crystal	space group	case	method	remark	result
CoFeNb4	I422, No. 97	-	DFT (r2SCAN)	-	magnetic moment per atom 0.00 μ_B/atom
CoSbS	Pbca	at 600 K	DFT (r2SCAN)	-	size of cubic forces relative to harmonic forces in per cent for classical thermal motion 19; 100 × τ_4ph⁻¹/τ_total⁻¹ for heat-carrying modes 4; coherence contribution to lattice thermal conductivity in percent 2
TlLa3	Pm-3m, No. 221	(110) surface	DFT (r2SCAN)	on (110), next to La	r2SCAN CH4(g) dissociative chemisorption barrier 0.60 eV; CH4 dissociation barrier relative to the adsorbed molecule at the r2SCAN level 0.80 eV; DFT-r2SCAN transition-state energy for bond cleavage in CH4 0.60 eV; E_ads(dissociated CH4, adjacent fragments, r2SCAN) -0.84 eV
GaPd3Y3	C2/m, No. 12	-	DFT (r2SCAN)	-	unscreened plasma frequency 3.08 eV; root-mean-square Fermi velocity 3.44 ×10⁵ m/s; ρ0λ product 19.5 ×10⁻¹⁶ Ω m²; lowest Drude plasma frequency 2.05 eV; largest principal plasma frequency 3.83 eV; ρ0λ along the best axis 12.4 ×10⁻¹⁶ Ω m²
AlInPd2	P4/mmm, No. 123	-	DFT (r2SCAN)	-	indium electric field gradient (Vzz) -4.62 ×10²¹ V/m²; In-site field-gradient asymmetry parameter 0.00; In quadrupolar coupling constant CQ (absolute value) 86.3 MHz; maximum indium nuclear quadrupole resonance (NQR) frequency 14.4 MHz; aluminum electric field gradient (Vzz) 0.71 ×10²¹ V/m²; Al-site field-gradient asymmetry parameter 0.00
CdCe2N2Se2	P4_2/nmc, No. 137	(104) surface	DFT (r2SCAN)	-	E_surf 0.70 J m-2
UMgBa3S6	R-3c, No. 167	-	r2SCAN+rVV10	-	CBM effective mass 11.00 m₀
MnNa2Ge2Se6	I4/mcm, No. 140	-	optB88-vdW	-	ΔHf -0.58 eV per atom
WKSbO6	Ima2, No. 46	temperature: 300, mass of: K, mass: 204.4	Boltzmann equation in r2SCAN, with K's mass set to 204.4	-	κl,avg (300 K, BTE, r2SCAN, mass of one element modified) 1.88 W m-1 K-1; largest eigenvalue of κ_lat (r2SCAN, phonon BTE, T = 300 K, one element's mass altered) 2.18 W m-1 K-1; lattice thermal conductivity along the least conductive direction at 300 K (BTE, r2SCAN, one element's atomic mass modified) 1.60 W m-1 K-1; κL,max/κL,min at 300 K (r²SCAN, BTE, mass of one element modified) 1.36; direction-averaged κL at 300 K without isotope scattering (r2SCAN phonon BTE, modified atomic mass for one element) 1.89 W m-1 K-1; average phonon linewidth-to-frequency ratio at 300 K from the r2SCAN Boltzmann transport equation with the mass of one element modified 2.77 %
Y6RuCu5	Cmmm	-	DFT (r2SCAN)	-	Fermi-level DOS projected onto Y 4d orbitals (per eV per Y atom) 0.81; Fermi-level DOS projected onto Ru 4d orbitals (per eV per Ru atom) 0.47; Fermi-level DOS projected onto Cu 3d orbitals (per eV per Cu atom) 0.12
Sc4GeAsS2	P2/m	-	DFT (r2SCAN)	-	density of states at the Fermi level 0.23 per eV per atom
Mo3TaB2C2	Amm2, No. 38	(001) surface, top layer C, then Mo	DFT (r2SCAN)	-	work function 4.09 eV
Ca5CAs2	P2_1/c, No. 14	-	r2SCAN+rVV10	-	largest site-resolved magnetic moment 0.11 μB
Mo3BaO10	P2_1/c, No. 14	carbon-on-oxygen substitution (CO), site 4e at 0.37 0.12 0.11	hybrid DFT (HSE06)	-	(4+/3+) CTL above the VBM 2.79 eV; (4+/3+) CTL below the CBM 0.97 eV
orthorhombic GeS	-	n-type conduction	r2SCAN+SOC	-	peak τ-scaled power factor σS²/τ at 300 K 25 ×10¹⁰ W/(m K² s); peak τ-scaled power factor σS²/τ at 600 K 61 ×10¹⁰ W/(m K² s); peak τ-scaled power factor σS²/τ at 900 K 95 ×10¹⁰ W/(m K² s)
Pt2Zn2O7	Fd-3m, No. 227	-	DFT (r2SCAN)	-	ε1 at 633 nm 3.2; imaginary part of the dielectric constant at a wavelength of 633 nm 2.4